compound; symmetry; method; result; lab value
CaAg2In; Fm-3m; DFT (PBEsol); "lowest optical phonon frequency at Γ (imaginary shown as negative) 70.93 cm-1; direction-averaged CLTE at 300 K 25.99 ppm/°C; Grüneisen coefficient at a temperature of 300 K 2.588; CP(T = 300 K) 104.20 J/(mol K); entropy at 298.15 K 187.80 J/(mol K)"; -
D019 trititanium aluminide (Ti3Al); -; r2SCAN meta-GGA; "lowest optical phonon frequency at Γ (imaginary shown as negative) 156.2 cm-1; direction-averaged CLTE at 300 K 7.566 ppm/°C; linear thermal expansion coefficient perpendicular to the c axis at 300 K 7.361 ppm/°C; αc at 300 K 7.976 ppm/°C; Grüneisen coefficient at a temperature of 300 K 1.230; CP(T = 300 K) 90.16 J/(mol K)"; linear thermal expansion coefficient 12 10⁻⁶/K (296 to 1273 K)
Sr2TiNbO6; I4/m; DFT (PBEsol); "lowest optical phonon frequency at Γ (imaginary shown as negative) 23.51 cm-1; direction-averaged CLTE at 300 K 9.451 ppm/°C; linear thermal expansion coefficient perpendicular to the c axis at 300 K 13.63 ppm/°C; αc at 300 K 1.101 ppm/°C; Grüneisen coefficient at a temperature of 300 K 1.853; CP(T = 300 K) 205.8 J/(mol K)"; -
Hf2S; P63/mmc; DFT (PBEsol); "lowest optical phonon frequency at Γ (imaginary shown as negative) 74.99 cm-1; direction-averaged CLTE at 300 K 6.411 ppm/°C; linear thermal expansion coefficient perpendicular to the c axis at 300 K 5.216 ppm/°C; αc at 300 K 8.801 ppm/°C; Grüneisen coefficient at a temperature of 300 K 1.337; CP(T = 300 K) 70.80 J/(mol K)"; -
Ga2STe2; Imm2; DFT (PBEsol); "lowest optical phonon frequency at Γ (imaginary shown as negative) 59.86 cm-1; direction-averaged CLTE at 300 K 9.894 ppm/°C; Grüneisen coefficient at a temperature of 300 K 0.516; CP(T = 300 K) 118.25 J/(mol K); entropy at 298.15 K 194.80 J/(mol K)"; -
CaHfN2; R-3m; r2SCAN meta-GGA; "lowest optical phonon frequency at Γ (imaginary shown as negative) 133.3 cm-1; direction-averaged CLTE at 300 K 8.099 ppm/°C; linear thermal expansion coefficient perpendicular to the c axis at 300 K 8.075 ppm/°C; αc at 300 K 8.147 ppm/°C; Grüneisen coefficient at a temperature of 300 K 1.782; CP(T = 300 K) 79.56 J/(mol K)"; -
HfPdSi; Pnma; r2SCAN meta-GGA; "lowest optical phonon frequency at Γ (imaginary shown as negative) 101.0 cm-1; direction-averaged CLTE at 300 K 8.155 ppm/°C; Grüneisen coefficient at a temperature of 300 K 1.903; CP(T = 300 K) 69.00 J/(mol K); entropy at 298.15 K 89.97 J/(mol K)"; -
gold monofluoride (AuF); I41/amd; DFT (PBEsol); "lowest optical phonon frequency at Γ (imaginary shown as negative) 48.47 cm-1; direction-averaged CLTE at 300 K 7.336 ppm/°C; Grüneisen coefficient at a temperature of 300 K 0.276; CP(T = 300 K) 45.58 J/(mol K); entropy at 298.15 K 81.32 J/(mol K)"; -